Computed values

Within r²SCAN, monoclinic F20In3NO2RbSc3 (Pm) is found to have a formation energy of -3.10 eV per atom.